Simulation summary

r²SCAN, of the electrons alone, at long wavelengths gives NbO₂(ClO₂) [P2₁, no. 4] a birefringence of 0.565 and a refractive index of 2.036.